First-principles data

Formula & Theory & Remark & Work of separation (WoS) [J/m^2] & W$_{adh}$ (upper limit 2 × metal surface energy) [J/m^2] & Contact angle (CA) [deg] \\
\hline
Sn(100) on NaCl(001) (rock salt structure) & r2SCAN+rVV10 & this method failed a lab check: a work of adhesion's change between two substrates & 0.26 & 0.26 & 125 \\